DFT results

We ran HSEsol on Zn3Cd2In2S8 in No. 22 (biaxial ε_∥ = -2.4%, (001) plane) and found that its calculated smallest direct gap is 2.303 eV, its energy relative to the unstrained cell is 6.108 meV/atom and its mean in-plane stress, positive in tension is -1.862 GPa.

When a random substitutional alloy of SnSe1.889Te0.111 in No. 164 is calculated with r²SCAN+rVV10, the formation energy is -0.42 eV per atom.

We ran r2SCAN on ScHfZnAl in No. 99 and found that its states at the Fermi level is 0.35 per eV per atom.

When briartite (Cu2FeGeS4) (evaluated at temperature T = 600 K) is calculated with r2SCAN, the lattice thermal conductivity is 4.1 W/(m K), the isotopically pure lattice thermal conductivity is 4.1 W/(m K), the lattice thermal conductivity in 100 nm grains is 2.4 W/(m K), the lattice thermal diffusivity is 1.9 mm²/s, the isochoric heat capacity is 2.19 MJ/(m³ K) and the heat capacity weighted anharmonic linewidth percent of frequency is 5.3.

We ran HSE06 on Ba2Au2Zn in No. 12 (biaxial ε_∥ = -1.6%, (001) plane) and found that its density of states within about 0.2 eV of the Fermi level is 0.583 states/eV per atom.

When FePt12Ga3 in P4/mmm is calculated with r2SCAN, the magnetic moment is 0.00 μB per atom.

We ran r²SCAN with HSE06 band edges on the Ge_La defect in La3CuGeS7 in No. 173 and found that its emission width at 300 K (electron capture at charge 0) is 0.33 eV.

When a (010)-oriented surface of Ag2In in No. 62 (slab thickness = 6.3 Å) is calculated with HSE06, the calculated band gap is 0.00 eV.

We ran HSE06 on Nb2AsP in Pc and found that its formation energy is -1.01 eV per atom.

We ran r2SCAN on VW6Mo in P4/mmm and found that its mean Bader charge (V) is 0.89 e, its mean Bader charge (W) is -0.17 e and its mean Bader charge (Mo) is 0.16 e.

We ran r2SCAN on Pt5P2 in No. 15 and found that its volume is 15.5 Å³ per atom.

We ran r²SCAN+rVV10 on cubic InP(100) covered by loellingite FeAs2(101) and found that its shortest distance across is 2.24 Å and its interface dipole is -0.77 eV.

When Li7Co3Mn2O12 in No. 12 is calculated with HSE06, the sizes of the largest moments within atomic spheres (Mn) is 2.62 μB.

We ran PBEsol on MnCo in No. 62 and found that its density is 9.445 g/cm³, its mean distance to the nearest neighbour is 2.386 Å, its lattice constant a is 4.203 Å, its lattice constant b is 3.872 Å, its lattice constant c is 4.920 Å and its mean distance from the Mn site to its 11 nearest neighbours is 2.415 Å.

We ran r2SCAN on ScMg12 in No. 139 and found that its interband ε2 (0.5 eV) is 112, its interband ε2 (0.75 eV) is 70, its interband ε2 (1 eV) is 63, its interband ε2 (1.25 eV) is 52, its interband ε2 (1.5 eV) is 44 and its interband ε2 (2 eV) is 22.

When Zr5AgSn3 in No. 193 is calculated with r2SCAN, the percent change of axes for 1 percent of volume (a) is 0.32 and the percent change of axes for 1 percent of volume (c) is 0.36.

When C6H18N4O4 in No. 14 is calculated with r²SCAN+rVV10, the elastic constant (C11) is 55.3 GPa, the elastic constant (C12) is 11.6 GPa, the elastic constant (C13) is 14.5 GPa, the elastic constant (C22) is 19.0 GPa, the elastic constant (C23) is 13.5 GPa and the elastic constant (C33) is 20.2 GPa.

When SrNb8O14 in No. 55 is calculated with HSE06, the calculated band gap is 0.92 eV.

We ran r²SCAN+rVV10 on Ba2CaP2 in No. 14 (evaluated at temperature T = 600 K) and found that its frequency below which heat is carried in 100 nm grains (50%) is 33 cm-1 and its frequency below which heat is carried in 100 nm grains (90%) is 190 cm-1.

We ran r²SCAN+rVV10 shifted to the HSE06 gap on Sr2BiInS5 in Cmc21 and found that its refractive index at 589 nm (along a) is 2.83, its refractive index at 589 nm (along b) is 2.71 and its refractive index at 589 nm (along c) is 2.78.

When electrons in As2Se2S in R-3m is calculated with HSE06 + spin-orbit coupling, the Seebeck coefficient at 600 K (doping 1e+18 per cm³) is -446 μV/K, the Seebeck coefficient at 600 K (doping 1e+19 per cm³) is -267 μV/K, the Seebeck coefficient at 600 K (doping 1e+20 per cm³) is -146 μV/K and the Seebeck coefficient at 600 K (doping 1e+21 per cm³) is -76 μV/K.

We ran r²SCAN0 on Pb6SeTe5 in No. 12 and found that its calculated band gap is 1.78 eV.

We ran PBEsol on Li24NiZn7P4 in No. 156 and found that its shear modulus is 29 GPa and its Young's modulus is 70 GPa.

We ran r²SCAN+rVV10 on HgGeSe in No. 156 and found that its energy above hull is 97 meV/atom, its cohesive energy is 2.57 eV/atom, its density is 7.14 g/cm³ and its formation energy with spin-orbit coupling is -0.048 eV/atom.

When Nb2O3 in No. 148 is calculated with r2SCAN, the energy above hull is 0.0 meV/atom, the cohesive energy is 6.86 eV/atom and the density is 5.69 g/cm³.

When BiGaTe2 in R-3m is calculated with r²SCAN+rVV10, the electron density of states mass is 0.80 m_e, the effective density of conduction states at 300 K is 1.8e+19 per cm³, the distance to the next conduction band is 0.00 eV, the hole mass is 0.056 m_e, the hole density of states mass is 0.26 m_e and the effective density of valence states at 300 K is 3.3e+18 per cm³.

We ran mBEEF on CsPbTlCl6 in No. 149 (biaxial ε_∥ = +2%, (11-20) plane) and found that its energy relative to the unstrained cell is 0.649 meV/atom and its mean in-plane stress, positive in tension is 0.194 GPa.

When WO3 in No. 173 is calculated with r2SCAN, the density is 6.46 g/cm³, the energy above competing phases is 10 meV/atom and the cohesive energy is 6.41 eV/atom. Experiment gives WO3 (P21/c) a density of 7.16 g/cm³ (crystalline, approximate) and a cohesive energy of 2439.8 kJ/mol, or 6.3217 eV per atom (atomisation enthalpy at 298 K).

When MgSeO4 in No. 64 is calculated with HSE06, the calculated band gap is 5.24 eV.

When CsRbCdSn in No. 11 is calculated with r2SCAN, the mean Bader basin volume (Cs) is 45.1 Å³, the mean Bader basin volume (Rb) is 34.6 Å³, the mean Bader basin volume (Cd) is 40.1 Å³ and the mean Bader basin volume (Sn) is 57.5 Å³.

We ran GAM on Zn3Cd in No. 166 (remark: doubtful: it relaxed to a cell whose proportions differ from the given one's by over 8%) and found that its volume is 18.0 Å³ per atom.

When Sc5Ag4In in P4/mmm (+2.25% biaxial strain in the (001) plane) is calculated with TPSS, the density of states within about 0.2 eV of the Fermi level is 0.927 states/eV per atom.